Ba₂AsF in Pmmn, orthorhombic by r2SCAN → unit cell volume 255.0 Å³, number of formula units Z 2
NaZn₂InSn in P4/nmm, tetragonal by r2SCAN → volume of the unit cell 229.0 Å³, number of formula units Z 2
SrMgF₄ in P4/mmm, tetragonal by r2SCAN → conventional cell volume (6 atoms) 78.08 Å³
GaAl₅P₄As₂ in Cm, monoclinic by GFN1-xTB (tight binding) → volume of the conventional unit cell 519.4 Å³, number of formula units Z 2
In₃AlNP₃ in P3m1, trigonal by r2SCAN → unit cell volume (Z = 1) 173.8 Å³, volume per atom 21.72 Å³
Sr₂HfS₄ in I4/mmm, tetragonal by optPBE-vdW → cell volume 366.5 Å³, number of formula units Z 2, volume per atom 26.18 Å³
Ag in R3̄m, rhombohedral by r2SCAN → unit cell volume (hexagonal axes) 155.9 Å³, number of atoms in the cell 9, volume per atom 17.32 Å³
Ra₂AcTaO₆ in R3̄, rhombohedral by HSE06 → conventional cell volume (hexagonal axes, Z = 3) 517.2 Å³
Fe₂MnPd₂Ni₃ in Pmm2, orthorhombic by PBE (remark: not the ground state) → unit cell volume (Z = 1) 102.3 Å³
KMoO₂F in P3₁21, trigonal by r2SCAN+rVV10 → volume of the conventional unit cell 194.4 Å³, number of atoms in the cell 15
Mg₂HgZnSe₄ in P4̄m2, tetragonal by BEEF-vdW → unit cell volume 219.8 Å³, number of formula units Z 1
LaZr₉O₂₀ in P1, triclinic by r2SCAN → unit cell volume (Z = 1) 355.8 Å³
SeOBr₂ in Cm, monoclinic by r2SCAN+D4 → unit-cell volume (8 atoms) 262.2 Å³, volume per atom 32.78 Å³
Ru2IrZn6Pd3 in Cmmm by PET-MAD-S 1.6 (machine-learned potential) → cell volume V (Z = 2) 327.7 Å³
CsKSnF₄ in I4mm, tetragonal by r2SCAN+rVV10 → unit cell volume 307.0 Å³, number of formula units Z 2, volume per atom 21.93 Å³
LaZn in Pm3̄m, cubic by PET-OMat-S (machine-learned potential) → unit cell volume 53.13 Å³, number of formula units Z 1
YCoRuP₂ in F222, orthorhombic by PBEsol → cell volume V 284.6 Å³, number of atoms in the cell 20
GeC in P3m1 by r2SCAN (remark: doubtful: the cell isn't fully relaxed) → unit cell volume (Z = 14) 333.3 Å³
rock-salt YbSe in Fm-3m by r2SCAN+rVV10 → volume of the unit cell 193.4 Å³, number of formula units Z 4
Nb2MoO8 in Cmm2 by r2SCAN → unit cell volume (22 atoms) 308.1 Å³
Ta3Pt4C in P63/m by r2SCAN → volume of the conventional unit cell 239.4 Å³, number of formula units Z 2
Sc₂AlBN₄ in P6̄m2, hexagonal by PBEsol → unit cell volume 88.08 Å³, number of formula units Z 1
LiSmO₂ in Pnma, orthorhombic by r2SCAN → conventional cell volume 190.2 Å³, number of formula units Z 4
GaAl₄BN₆ in Cm, monoclinic by PET-OMat-S (machine-learned potential) → unit-cell volume (Z = 2) 240.6 Å³